DFT (r2SCAN) gives MgZnS2 in P-4m2 a volume of the unit cell of 84.36 Å³ and a number of formula units Z of 1.
r²SCAN+U predicts that Fe7Si4O16 in P21/c has a volume of the unit cell of 592.9 Å³ and a number of atoms in the cell of 54.
DFT (PBEsol) predicts that RuAu6Al in P4/mmm has a volume of the unit cell of 130.2 Å³ and a number of atoms in the cell of 8.
r²SCAN0 gives ZnTaNbO6 in C2/m a volume of the unit cell (Z = 4) of 407.5 Å³.
MACE-MPA-0 (machine-learned potential) predicts that AsTaO4 in Pnna has a volume of the unit cell (Z = 4) of 334.0 Å³.
hybrid DFT (HSE06) predicts that Ca2ZnAsN in Imma has a volume of the unit cell of 369.4 Å³ and a number of atoms in the cell of 20.
DFT (r2SCAN) predicts that PbGe3Te12 in I4/mmm has a volume of the unit cell (Z = 2) of 984.7 Å³.
r²SCAN+rVV10 predicts that NiSe6Br2 in P-1 has a volume of the unit cell of 233.6 Å³ and a number of atoms in the cell of 9.
rev-vdW-DF2 gives Ge3Si in P-4m2 a volume of the unit cell of 92.01 Å³ and a number of formula units Z of 1.
r²SCAN+rVV10 predicts that CsHgClF2 in P4/mmm has a volume of the unit cell of 112.2 Å³ and a number of atoms in the cell of 5.
rMS-RPBEl gives NbZn2Mg in P4/mmm a volume of the unit cell (Z = 1) of 65.04 Å³ and a volume per atom of 16.26 Å³.
DFT (r2SCAN) gives Ti2NbC in C2/m a volume of the unit cell of 114.3 Å³ and a number of atoms in the cell of 8.
DFT (r2SCAN) predicts that Pt12Cu8Be in C2/m has a volume of the unit cell of 577.5 Å³ and a number of formula units Z of 2.
DFT (LDA) predicts that CaGeSe2 in Fd-3m has a volume of the unit cell of 1472 Å³ and a number of formula units Z of 16.
BLYP gives CeRhAs in Pnma a volume of the unit cell of 262.4 Å³ and a number of formula units Z of 4.
WC predicts that Be3ZnTe4 in P-43m has a volume of the unit cell of 188.1 Å³ and a number of formula units Z of 1.
r²SCAN+rVV10 predicts that BaMo2As2 in Amm2 has a volume of the unit cell of 772.2 Å³ and a number of atoms in the cell of 30.
r²SCAN+rVV10 predicts that CsCeTiS4 in P2_1/m has a volume of the unit cell (14 atoms) of 407.1 Å³ and a volume per atom of 29.08 Å³.
DFT (r2SCAN) predicts that copper selenophosphate (Cu3PSe4) in Pmn2_1 has a volume of the unit cell (16 atoms) of 326.3 Å³ and a volume per atom of 20.39 Å³.
r²SCAN+rVV10 gives Cs2HgF4 in I4/mmm a volume of the unit cell (14 atoms) of 304.8 Å³.
DFT (LDA) gives ZrRhIr2Au2 in C2/m a volume of the unit cell of 740.2 Å³, a number of formula units Z of 8 and a volume per atom of 15.42 Å³.
DFT (r2SCAN) predicts that BeZn3S4 in I-42m has a volume of the unit cell of 290.3 Å³ and a number of atoms in the cell of 16.
DFT (PBEsol) gives TaNb3V6Al2 in R3m a volume of the unit cell (hexagonal axes) of 534.5 Å³, a number of formula units Z of 3 and a volume per atom of 14.85 Å³.
hybrid DFT (HSE06) gives In8AsP7 in F-43m a volume of the unit cell of 1667 Å³ and a number of atoms in the cell of 64.
DFT (PBE) predicts that Sc5GaN6 in C2/m has a volume of the unit cell (24 atoms) of 270.8 Å³.
DFT (r2SCAN) predicts that In4AsPSb2 in Cm has a volume of the unit cell of 494.7 Å³ and a number of formula units Z of 2.
LAK gives CaLuS2 in P4/mmm a volume of the unit cell (4 atoms) of 84.76 Å³.
r²SCAN+rVV10 predicts that (BF3)(PF3) in P213 has a volume of the unit cell of 494.7 Å³ and a number of formula units Z of 4.
MACE-MPA-0+D3(BJ) (machine-learned potential) predicts that demicheleite-(I) (bismuth sulfoiodide) has a volume of the unit cell of 364.9 Å³ and a number of formula units Z of 4.
DFT (PBEsol) predicts that Na2Mg2CO in R3m has a volume of the unit cell (hexagonal axes) of 276.6 Å³, a number of atoms in the cell of 18 and a volume per atom of 15.37 Å³.
DFT (LDA) predicts that Sn4S5 in I4/m has a volume of the unit cell (18 atoms) of 428.2 Å³.
DFT (r2SCAN) predicts that IrNiGeSi in Pmm2 has a volume of the unit cell of 52.88 Å³, a number of formula units Z of 1 and a volume per atom of 13.22 Å³.